Simulation summary

Formula	Space group	System	Functional	Remark	Result
aluminum monoselenide	C2/m, No. 12	-	r2SCAN+rVV10	-	hole density of states mass 0.88 m_e; effective density of valence states at 300 K 2.1e+19 per cm³; distance to the next valence band 1.42 eV
beta-SnS	Cmcm	Er substituting for Sn	r2SCAN+rVV10 with HSE06 band edges	By its imaginary polar vibration the perfect crystal would distort at 0 K, and these numbers are for the undistorted form; 4f levels left out	transition level below conduction band (+1/0) 0.00 eV
CuGaS2(110) (I-42d)/ZnS(110) (F-43m) junction	-	-	r2SCAN+rVV10 with HSE06 band edges	-	valence offset (film less substrate) 0.921 eV; conduction offset (film less substrate) -0.300 eV
CaScB4	P6/mmm, No. 191	(11-20) surface, 9.5 Å thick film	HSE06	-	work function 3.02 eV